At the r2SCAN meta-GGA level, LuAgSn [P-62m] shows a mean Bader basin volume (Lu) of 16.7 Å³, a mean Bader basin volume (Ag) of 22.1 Å³ and a mean Bader basin volume (Sn) of 28.7 Å³.
According to r2SCAN meta-GGA, YSc<sub>2</sub>AgO (yttrium scandium silver oxide) [P4/mmm] has a permittivity at 633 nm (ε1) of 2.3 and a permittivity at 633 nm (ε2) of 15.